{"formula": "velikite (Cu2HgSnS4)", "case": "copper vacancy defect", "xc": "r²SCAN with HSE06 band edges", "acceptor level (0/-) above Ev [eV]": 0.03, "acceptor level (0/-) below Ec [eV]": 0.66}
{"formula": "(ZnO)0.654(In2O3)0.136(Ga2O3)0.099(SnO2)0.111 glass", "xc": "r²SCAN+rVV10", "remark": "a learned potential made the glass", "300 K min. thermal conductivity (Cahill-Pohl) [W m-1 K-1]": 0.94, "high-temperature minimum thermal conductivity (Cahill model) [W m-1 K-1]": 1.1, "longitudinal sound velocity [km/s]": 5.09, "transverse sound velocity [km/s]": 2.55}
{"formula": "YFe3", "sg": "R-3m", "xc": "r²SCAN", "r2SCAN saturation magnetization μ_0M_s [T]": 1.21}
{"formula": "4H-SiC", "sg": "P63mc", "case": "interstitial C next to interstitial C", "xc": "HSE", "defect magnetic moment μ in the q = +2 state [μB]": 0, "defect magnetic moment μ in the q = +1 state [μB]": 1, "defect magnetic moment μ in the q = 0 state [μB]": 0}
{"formula": "Na2Al2Si3O10·2H2O", "sg": "Fdd2", "xc": "r²SCAN", "elastic tensor component C11 [GPa]": 78.1, "elastic tensor component C12 [GPa]": 28.4, "elastic tensor component C13 [GPa]": 37.4, "elastic tensor component C22 [GPa]": 79.8, "elastic tensor component C23 [GPa]": 36.8, "elastic tensor component C33 [GPa]": 142}
{"formula": "BiMn7O12", "sg": "C2/m", "xc": "r²SCAN+U", "net spin moment with SOC [μB per formula unit]": 27.98}
{"formula": "tetragonal CrO2(100)/tetragonal TaP(001) interface", "xc": "r²SCAN+rVV10", "d_min (film–substrate) [Å]": 1.94, "contact potential difference Φ(CrO2) − Φ(TaP) [eV]": 1.87}
{"formula": "LiHgPb2", "sg": "P-3m1", "xc": "r²SCAN", "crystal density [g/cc]": 9.92, "energy relative to the most stable decomposition products [meV/atom]": 122, "cohesive energy Ec [eV atom⁻¹]": 1.99, "DOS(EF) [per eV per atom]": 0.40}